compound & symmetry & method & result \\
\hline
F3 K1 Mn1 & I4/mcm & r2SCAN+U & hole mass (in the ab plane) 9.6 m_e; hole mass (along c) 19 m_e \\
LiCl5 & Cm & r2SCAN+rVV10 & hole mass (along b) 1.3 m_e; hole mass (at 2° from the normal to the ab plane) 9.5 m_e; hole mass (at 2° from a) 29 m_e \\
As1 Cs1 O6 Te1 & P312 & DFT-r2SCAN & hole mass (in the ab plane) 5.4 m_e; hole mass (along c) 7.9 m_e \\
Br6 Li1 Na1 Os1 & P-31c & r2SCAN+rVV10 & hole mass (in the ab plane) 5.8 m_e; hole mass (along c) 3.4 m_e \\
Fe1 I4 Li2 & P-42m & r2SCAN+U+rVV10 & hole mass (in the ab plane) 3.7 m_e; hole mass (along c) 31 m_e \\
YSc(AsO4)2 & I-4m2 & DFT-r2SCAN & hole mass (in the ab plane) 2.5 m_e; hole mass (along c) 6.1 m_e \\
Nb1 O6 Ti1 Y1 & P21/c & DFT-r2SCAN & hole mass (at 8° from the normal to the ab plane) 1.4 m_e; hole mass (along b) 2.5 m_e; hole mass (at 8° from a) 6.7 m_e \\
K2Ti2Sn2O7 & P-3m1 & DFT-r2SCAN & hole mass (in the ab plane) 0.72 m_e; hole mass (along c) 1.0 m_e \\
C12H44Cl12In2N6O4 & P-1 & r2SCAN+rVV10 & hole mass (along a) 6.6 m_e \\
H9 K2 Mn1 & P-62m & DFT-r2SCAN & hole mass (in the ab plane) 10 m_e; hole mass (along c) 3.6 m_e \\
Cs2 Ni1 O12 Pu3 & R-3m & DFT-r2SCAN & hole mass (in the ab plane) 2.0 m_e; hole mass (along c) 5.0 m_e \\
Ag2 Na1 S4 Sb1 & I-42m & r2SCAN+rVV10 & hole mass (in the ab plane) 1.2 m_e; hole mass (along c) 0.71 m_e \\
Ag2 Br4 Ge1 & Fdd2 & r2SCAN+rVV10 & hole mass (along b) 1.7 m_e; hole mass (along c) 1.9 m_e; hole mass (along a) 2.3 m_e \\
RbTl5Br6 & C2/m & r2SCAN+rVV10 & hole mass (at 3° from [10−1]) 0.60 m_e; hole mass (at 3° from [101]) 0.71 m_e; hole mass (along b) 1.3 m_e \\
Cl6 Cr1 Rh1 & C2 & r2SCAN+U+rVV10 & hole mass (at 14° from [10−1]) 2.8 m_e; hole mass (along b) 3.5 m_e; hole mass (at 15° from [101]) 4.0 m_e \\
At1 Br2 Tl3 & Immm & r2SCAN+rVV10 & hole mass (along b) 0.18 m_e; hole mass (along a) 0.85 m_e; hole mass (along c) 0.87 m_e \\